## orthorhombic Ca₃RuCu₂ in Pmmm, no. 47
DFT-r2SCAN results
formation energy from the elements: 0.00 eV per atom

## low-temperature tetragonal La₂CoO₄
r2SCAN+U results
formation energy from the elements: -3.03 eV per atom

## hexagonal Bi₂Ge₃O₉ in P6₃/m, no. 176
DFT-r2SCAN results
formation energy from the elements: -1.65 eV per atom

## monoclinic Li₂In₂SiS₆ in Cc, no. 9
vdW-DF2 results
formation energy from the elements: -0.96 eV per atom

## orthorhombic LiHfNO in Pmmn, no. 59
WC results
remark: doubtful: it includes the strain energy of another functional's geometry
formation energy from the elements: -2.22 eV per atom

## rhombohedral YMg₂Au₂Ga₂ in R3̄m, no. 166
DFT-r2SCAN results
formation energy from the elements: -0.62 eV per atom

## monoclinic Cd₃Zn₄SSe₆ in Cm, no. 8
r2SCAN+D4 results
formation energy from the elements: -0.80 eV per atom

## zirconium tin carbide MAX phase
DFT-r2SCAN results
formation energy from the elements: -0.88 eV per atom